At the G0W0+BSE level, TeSeO6 [R-3, rhombohedral] (+2.4% uniaxial strain along [0001], other dimensions held) shows a RI at 589 nm (incl. excitons) of 2.413.